According to r²SCAN, O6Pd2Pu (P-31m) has a net magnetic moment μ of 0.0 μB per atom.